- FeSbS2Se2 in P-6m2: LAK (remark: not the ground state) net magnetic moment 3.15 μB per formula unit